{"formula": "rhombohedral TiNb3CN3", "sg": "R3m, #160", "xc": "PET-MAD-S 1.6 (machine-learned potential)", "shear modulus (Hill average) [GPa]": 118.1, "Young's modulus (Hill average) [GPa]": 306.5, "elastic constant C11 [GPa]": 386.3, "elastic constant C12 [GPa]": 161.6, "elastic constant C13 [GPa]": 197.3, "elastic constant C33 [GPa]": 388.3}
{"formula": "rhombohedral NaLiCa2Br6", "sg": "R3, #146", "xc": "PET-OMat-S (machine-learned potential)", "shear modulus (Hill average) [GPa]": 9.26, "Young's modulus (Hill average) [GPa]": 24.20, "elastic constant C11 [GPa]": 31.84, "elastic constant C12 [GPa]": 15.48, "elastic constant C13 [GPa]": 14.83, "elastic constant C33 [GPa]": 33.34}
{"formula": "tetragonal ZrPd2Si2", "sg": "I4/mmm, #139", "xc": "PET-OMAD-S (machine-learned potential)", "shear modulus (Hill average) [GPa]": 59.61, "Young's modulus (Hill average) [GPa]": 159.9, "elastic constant C11 [GPa]": 212.6, "elastic constant C12 [GPa]": 133.0, "elastic constant C13 [GPa]": 137.9, "elastic constant C33 [GPa]": 278.0}
{"formula": "cubic RbCsS", "sg": "F-43m, #216", "xc": "PBEsol", "shear modulus (Hill average) [GPa]": 6.61, "Young's modulus (Hill average) [GPa]": 17.49, "elastic constant C11 [GPa]": 29.00, "elastic constant C12 [GPa]": 10.24, "elastic constant C44 [GPa]": 5.21}
{"formula": "monoclinic In2GaP2As", "sg": "Cm, #8", "xc": "PBEsol", "shear modulus (Hill average) [GPa]": 35.15, "Young's modulus (Hill average) [GPa]": 89.83, "Poisson's ratio (Hill average)": 0.278, "Vickers hardness (empirical estimate) [GPa]": 5.308, "longitudinal speed of sound in a polycrystal [km/s]": 4.801}
{"formula": "MoCo", "sg": "Pm-3m", "case": "on the lattice of TiCo", "xc": "r2SCAN", "remark": "doubtful", "shear modulus (Hill average) [GPa]": 48.44, "Young's modulus (Hill average) [GPa]": 136.4, "Poisson's ratio (Hill average)": 0.408}
{"formula": "orthorhombic Ir2Co5NiGe4", "sg": "Fmm2, #42", "xc": "SevenNet-0 (machine-learned potential)", "remark": "doubtful: the cell is unstable against strain in DFT", "shear modulus (Hill average) [GPa]": 13.24, "Young's modulus (Hill average) [GPa]": 38.64, "Poisson's ratio (Hill average)": 0.460, "longitudinal speed of sound in a polycrystal [km/s]": 4.002, "transverse speed of sound in a polycrystal [km/s]": 1.093, "elastic Debye temperature [K]": 158.5}
{"formula": "rhombohedral NbTi2C2", "sg": "R-3m, #166", "xc": "PET-OMAD-S (machine-learned potential)", "remark": "doubtful: the cell is unstable against strain in DFT", "shear modulus (Hill average) [GPa]": 90.23, "Young's modulus (Hill average) [GPa]": 230.4, "elastic constant C11 [GPa]": 377.0, "elastic constant C12 [GPa]": 87.42, "elastic constant C13 [GPa]": 82.79, "elastic constant C33 [GPa]": 298.9}